Simulation summary

Calculations on Al1 Cd3 In1 O6 (R3m) with GGA-PBEsol yield a cell volume (hexagonal axes) of 452.3 Å³, a number of atoms in the cell of 33 and a volume per atom of 13.71 Å³.
With r²SCAN, we obtain for Cu2ZnSnS4 (I-42m) a cell volume V of 316.8 Å³ and a number of atoms in the cell of 16.
With r²SCAN, we obtain for Ir13 Ni3 (Amm2) a unit cell volume (Z = 2) of 438.4 Å³ and a volume per atom of 13.70 Å³.
Calculations on In1 O1 Y2 Zr1 (P4/mmm) with r²SCAN yield a cell volume of 103.5 Å³ and a number of atoms in the cell of 5.
With SevenNet-l3i5 (machine-learned potential), we obtain for Au3 Cu5 O4 (C2) a cell volume V (Z = 2) of 347.1 Å³.
Calculations on Ba1 Er2 S1 Se4 Sr1 (Cmcm) with GGA-PBE yield a cell volume V (Z = 4) of 1039 Å³.
With HISS, we obtain for Al1 C4 Ta1 Ti6 (P-6m2) a unit cell volume of 150.6 Å³ and a number of atoms in the cell of 12.
Calculations on μ-Ta<sub>7</sub>Fe<sub>6</sub> with EAM (force field) yield a cell volume (hexagonal axes) of 563.5 Å³, a number of atoms in the cell of 39 and a volume per atom of 14.45 Å³.
Calculations on Ga1 Mg14 V1 (Amm2) with PET-OMat-S (machine-learned potential) yield a volume of the unit cell of 689.2 Å³, a number of formula units Z of 2 and a volume per atom of 21.54 Å³.
Calculations on Au1 Br1 Rb2 (Fm-3m) with r2SCAN+rVV10 yield a volume of the conventional unit cell (16 atoms) of 539.2 Å³.
Calculations on ordered CdSn<sub>0.5</sub>Si<sub>0.5</sub>AsSb (P1) with GGA-PBEsol yield a cell volume (8 atoms) of 228.6 Å³.
Calculations on Mg4Pt3AuGa2 (C2) with GGA-PBEsol yield a conventional cell volume (Z = 2) of 351.9 Å³ and a volume per atom of 17.60 Å³.